Crystal  Symmetry  Theory  Result
tetragonal GdPt₅Al₂  I4/mmm, no. 139  HSEsol  cell volume V 248.2 Å³; number of atoms in the cell 16
orthorhombic ordered Hf₀.₅Zr₀.₅Ir  Amm2, no. 38  r²SCAN  unit-cell volume (8 atoms) 143.8 Å³
hexagonal Y₂PbC  P6₃/mmc, no. 194  r²SCAN  unit cell volume 183.8 Å³; number of atoms in the cell 8
orthorhombic InAl₄As₄Sb  Imm2, no. 44  r²SCAN  conventional cell volume 503.5 Å³; number of formula units Z 2